First-principles data

Formula  Space group  Theory  Result
CrV3S6  P-1  r²SCAN  states at the Fermi level per eV per atom of its element (Cr 3d) 0.11; states at the Fermi level per eV per atom of its element (V 3d) 0.59; states at the Fermi level per eV per atom of its element (S 3p) 0.12
Al6Am4PoO12  No. 217  r²SCAN  states at the Fermi level per eV per atom of its element (Al 3p) 0.00; states at the Fermi level per eV per atom of its element (Am 6d) 0.001; states at the Fermi level per eV per atom of its element (Am 5f) 0.13; states at the Fermi level per eV per atom of its element (Po 6p) 0.002; states at the Fermi level per eV per atom of its element (O 2p) 0.002
Ca2Ni2Si  No. 43  r²SCAN  states at the Fermi level per eV per atom of its element (Ca 3d) 0.25; states at the Fermi level per eV per atom of its element (Ni 3d) 0.28; states at the Fermi level per eV per atom of its element (Si 3p) 0.31
Co2NiPt8  No. 12  r²SCAN  states at the Fermi level per eV per atom of its element (Co 3d) 1.09; states at the Fermi level per eV per atom of its element (Ni 3d) 1.17; states at the Fermi level per eV per atom of its element (Pt 5d) 0.73
Mg5Sn3  No. 65  r²SCAN  states at the Fermi level per eV per atom of its element (Sn 5s) 0.028; states at the Fermi level per eV per atom of its element (Sn 5p) 0.55
Sc5CoCu4  No. 123  r²SCAN  states at the Fermi level per eV per atom of its element (Sc 3d) 0.71; states at the Fermi level per eV per atom of its element (Co 3d) 0.28; states at the Fermi level per eV per atom of its element (Cu 3d) 0.11
BaSr2In2Sb4  No. 12  r2SCAN+rVV10  states at the Fermi level per eV per atom of its element (Ba 5d) 0.042; states at the Fermi level per eV per atom of its element (Sr 4d) 0.031; states at the Fermi level per eV per atom of its element (In 5s) 0.082; states at the Fermi level per eV per atom of its element (In 5p) 0.047; states at the Fermi level per eV per atom of its element (Sb 5s) 0.010; states at the Fermi level per eV per atom of its element (Sb 5p) 0.077
Sr2Pd6SnP  No. 166  r²SCAN  states at the Fermi level per eV per atom of its element (Sr 4d) 0.31; states at the Fermi level per eV per atom of its element (Pd 4d) 0.29; states at the Fermi level per eV per atom of its element (Sn 5s) 0.018; states at the Fermi level per eV per atom of its element (Sn 5p) 1.09; states at the Fermi level per eV per atom of its element (P 3p) 0.24
MgPt2Si  Cmcm  r²SCAN  states at the Fermi level per eV per atom of its element (Pt 5d) 0.14; states at the Fermi level per eV per atom of its element (Si 3p) 0.25
CaPdGa  No. 57  r²SCAN  states at the Fermi level per eV per atom of its element (Ca 3d) 0.29; states at the Fermi level per eV per atom of its element (Pd 4d) 0.11; states at the Fermi level per eV per atom of its element (Ga 4s) 0.054; states at the Fermi level per eV per atom of its element (Ga 4p) 0.37
Ba2Mn3Sb2O2  No. 139  r²SCAN  states at the Fermi level per eV per atom of its element (Ba 5d) 0.11; states at the Fermi level per eV per atom of its element (Mn 3d) 0.29; states at the Fermi level per eV per atom of its element (Sb 5s) 0.003; states at the Fermi level per eV per atom of its element (Sb 5p) 0.009; states at the Fermi level per eV per atom of its element (O 2p) 0.039
Ba2Mg4ZnGa3  No. 115  r²SCAN  states at the Fermi level per eV per atom of its element (Ba 5d) 1.12; states at the Fermi level per eV per atom of its element (Zn 3d) 0.005; states at the Fermi level per eV per atom of its element (Ga 4s) 0.034; states at the Fermi level per eV per atom of its element (Ga 4p) 0.97
SrCu7Zn5  No. 44  r²SCAN  states at the Fermi level per eV per atom of its element (Sr 4d) 0.65; states at the Fermi level per eV per atom of its element (Cu 3d) 0.082; states at the Fermi level per eV per atom of its element (Zn 3d) 0.009
Zr2NbB6  No. 191  r²SCAN  states at the Fermi level per eV per atom of its element (Zr 4d) 0.38; states at the Fermi level per eV per atom of its element (Nb 4d) 0.67; states at the Fermi level per eV per atom of its element (B 2p) 0.077
YNiRuSi2  No. 119  r²SCAN  states at the Fermi level per eV per atom of its element (Y 4d) 0.62; states at the Fermi level per eV per atom of its element (Ni 3d) 0.41; states at the Fermi level per eV per atom of its element (Ru 4d) 0.65; states at the Fermi level per eV per atom of its element (Si 3p) 0.22
La2ScSb3  No. 12  r2SCAN+rVV10  states at the Fermi level per eV per atom of its element (La 5d) 0.13; states at the Fermi level per eV per atom of its element (La 4f) 0.028; states at the Fermi level per eV per atom of its element (Sc 3d) 0.099; states at the Fermi level per eV per atom of its element (Sb 5s) 0.00; states at the Fermi level per eV per atom of its element (Sb 5p) 0.088
VNi4Ir  No. 12  r²SCAN  states at the Fermi level per eV per atom of its element (V 3d) 1.06; states at the Fermi level per eV per atom of its element (Ni 3d) 0.69; states at the Fermi level per eV per atom of its element (Ir 5d) 0.90
L10 MnGa  No. 123  r²SCAN  states at the Fermi level per eV per atom of its element (Mn 3d) 0.42; states at the Fermi level per eV per atom of its element (Ga 4s) 0.008; states at the Fermi level per eV per atom of its element (Ga 4p) 0.19
Y2Ir5InGa2  No. 127  r²SCAN  states at the Fermi level per eV per atom of its element (Y 4d) 0.29; states at the Fermi level per eV per atom of its element (Ir 5d) 0.43; states at the Fermi level per eV per atom of its element (In 5s) 0.038; states at the Fermi level per eV per atom of its element (In 5p) 0.34; states at the Fermi level per eV per atom of its element (Ga 4s) 0.027; states at the Fermi level per eV per atom of its element (Ga 4p) 0.22
La2PdAgAs2O2  P-4m2  r²SCAN  states at the Fermi level per eV per atom of its element (La 5d) 0.15; states at the Fermi level per eV per atom of its element (La 4f) 0.069; states at the Fermi level per eV per atom of its element (Pd 4d) 0.70; states at the Fermi level per eV per atom of its element (Ag 4d) 0.24; states at the Fermi level per eV per atom of its element (As 4s) 0.019; states at the Fermi level per eV per atom of its element (As 4p) 1.05
MgAu4Zn3  No. 123  r²SCAN  states at the Fermi level per eV per atom of its element (Au 5d) 0.051; states at the Fermi level per eV per atom of its element (Zn 3d) 0.005
CaYBi  No. 139  r2SCAN+rVV10  states at the Fermi level per eV per atom of its element (Ca 3d) 0.22; states at the Fermi level per eV per atom of its element (Y 4d) 0.84; states at the Fermi level per eV per atom of its element (Bi 6s) 0.005; states at the Fermi level per eV per atom of its element (Bi 6p) 0.070
Sc5MgNi4  No. 123  r²SCAN  states at the Fermi level per eV per atom of its element (Sc 3d) 0.61; states at the Fermi level per eV per atom of its element (Ni 3d) 0.47
Pd3Bi2As  No. 36  r²SCAN  states at the Fermi level per eV per atom of its element (Pd 4d) 0.26; states at the Fermi level per eV per atom of its element (Bi 6s) 0.050; states at the Fermi level per eV per atom of its element (Bi 6p) 0.47; states at the Fermi level per eV per atom of its element (As 4s) 0.067; states at the Fermi level per eV per atom of its element (As 4p) 0.37